| Crystal | Symmetry | Method | Result |
|---|---|---|---|
| Pt5Sc | No. 191 | PBEsol | unit-cell volume (Z = 1) 103.4 Å³ |
| Zn2CdMgO4 | No. 160 | PBEsol | volume of the unit cell (hexagonal axes) 306.9 Å³; number of formula units Z 3 |
| Sn2NiCa2 | No. 59 | r²SCAN | unit cell volume 495.0 Å³; number of atoms in the cell 20 |
| Bi2AlGa | No. 156 | revPBE+D3(BJ) | unit-cell volume (4 atoms) 126.1 Å³ |
| CuPd2Hf | No. 139 | HSE06 | unit-cell volume (8 atoms) 123.0 Å³ |
| SnCd4O5 | No. 79 | r²SCAN | volume of the conventional unit cell (Z = 2) 274.7 Å³; volume per atom 13.74 Å³ |
| zinc-blende CuCl | No. 216 | r2SCAN+rVV10 | cell volume (8 atoms) 150.9 Å³; volume per atom 18.86 Å³ |
| MoSi2-type CuHf2 | No. 139 | r2SCAN+D3 | conventional cell volume 109.4 Å³; number of formula units Z 2 |
| Y2Au2Zn3 | C2/m | r²SCAN | unit cell volume (Z = 2) 273.6 Å³ |
| Pd4GeSi3 | R3 | PBE | conventional cell volume (hexagonal axes) 359.4 Å³; number of formula units Z 3 |
| Na2NiRh2S6 | C2/m | r²SCAN | cell volume (22 atoms) 411.4 Å³; volume per atom 18.70 Å³ |
| Y2O3 | No. 191 | revPBE | conventional cell volume (5 atoms) 95.14 Å³ |